Calculated properties

ZrRuH<sub>3</sub> [Pm-3m] by r²SCAN+rVV10 (remark: the magnetic order is undecided) -> total magnetic moment 0.00 μB per formula unit
ZrV26 [Im-3m] by DFT (r2SCAN) -> total magnetic moment 0.00 μB per formula unit
LiLuSiSe4 [Pmn21] by r²SCAN+rVV10 -> total magnetic moment 0.00 μB per formula unit
Pb<sub>3</sub>Mg<sub>2</sub>O<sub>8</sub> [P6<sub>3</sub>mc] by hybrid DFT (HSE06) -> total magnetic moment 0.00 μB per formula unit
Cd<sub>2</sub>Zn<sub>2</sub>Te<sub>3</sub>Se [C2] by r²SCAN+rVV10 -> total magnetic moment 0.00 μB per formula unit
Sc<sub>2</sub>CoSn<sub>2</sub> [C2/m] by DFT (r2SCAN) -> total magnetic moment 0.00 μB per formula unit
Mn2FeRh2CoAl2 [P-4m2] by TM (remark: another spin order may be lower) -> total magnetic moment 7.02 μB per formula unit
Mn<sub>6</sub>AgZnN<sub>2</sub> [P4/mmm] by WC (remark: another spin order may be lower) -> total magnetic moment 9.74 μB per formula unit
iseite (Mn<sub>2</sub>Mo<sub>3</sub>O<sub>8</sub>) by HSE06+D3 (remark: D3 may have made this false) -> total magnetic moment 0.00 μB per formula unit
MnCN<sub>2</sub> [P6<sub>3</sub>/mmc] by r²SCAN+SOC (remark: not the ground state) -> total magnetic moment 5.00 μB per formula unit
AgFeS<sub>2</sub> [P6<sub>3</sub>/mmc] by WC (remark: another spin order may be lower) -> total magnetic moment 1.00 μB per formula unit
ScCo2Al [Fm-3m] by DFT (r2SCAN) (remark: the magnetic order is undecided) -> total magnetic moment 0.00 μB per formula unit